Simulation summary

| Formula | Space group | Case | Method | Result |
|---|---|---|---|---|
| orthorhombic ScIr2Ga3 | Cmcm | - | r2SCAN | volume per atom 16.5 Å^3/atom |
| Ca6Mg2CN | P4/mmm | - | optPBE-vdW | volume per atom 26.3 Å^3/atom |
| monoclinic CsAgBiBr6 | C2 | - | r²SCAN+rVV10 | E_above_hull 82 meV per atom; cohesive energy Ec 2.60 eV/atom; ρ 4.34 g/cc; formation energy E_f calculated with spin–orbit coupling (SOC) -0.851 eV/atom |
| hexagonal Sr2Sn3Bi3 | P-62m | - | r²SCAN+rVV10 | Sr 4d partial density of states at the Fermi level per eV per Sr atom 0.24; Sn 5s partial density of states at the Fermi level per eV per Sn atom 0.12; Sn 5p partial density of states at the Fermi level per eV per Sn atom 0.091; Bi 6s partial density of states at the Fermi level per eV per Bi atom 0.011; Bi 6p partial density of states at the Fermi level per eV per Bi atom 0.58 |
| monoclinic CuMnV4O12 | C2 | - | r²SCAN+U | μ0M 0.19 T |
| rhombohedral SrLa2HfO6 | R3 | electrons | r²SCAN + spin-orbit coupling | thermoelectric power at 900 K and a carrier density of 1e+18 cm⁻³ -677 μV K⁻¹; thermoelectric power at 900 K and a carrier density of 1e+19 cm⁻³ -480 μV K⁻¹; thermoelectric power at 900 K and a carrier density of 1e+20 cm⁻³ -291 μV K⁻¹; thermoelectric power at 900 K and a carrier density of 1e+21 cm⁻³ -146 μV K⁻¹ |
| orthorhombic LiGd4CuO8 | Cmmm | - | r2SCAN | computed E_gap 0.64 eV |
| gugiaite (Ca2BeSi2O7) | - | - | r2SCAN | high-frequency dielectric constant ε∞ (r2SCAN) 2.85 |
| P63/mmc PtSn(10-10) on P63/mmc Ti2AlC(0001) | - | - | r²SCAN+rVV10 | work of separation per unit area 3.51 J m⁻²; minimum interfacial distance 2.58 angstrom; contact potential difference V_CPD -0.27 eV |
| V12O29 | P-1 | - | r²SCAN+U | per-atom electron population of the occupied V(3d) states 2.9; vanadium 3d band centre (filled states only, valence band top at zero) -4.83 eV; per-atom electron population of the occupied O(2p) states 4.7; oxygen 2p band centre (filled states only, valence band top at zero) -4.16 eV |
| tetragonal SmPdSb2 | P4/nmm | - | r2SCAN | volume per atom 24.2 Å^3/atom |
| BaCaMg2Ge2 | P-3m1 | - | r2SCAN | volume per atom 26.5 Å^3/atom |